{"formula": "β-Zr2N2S", "xc": "AFQMC on cohesion (against r2SCAN)", "correction by AFQMC to the cohesive energy [eV per atom]": 0.19}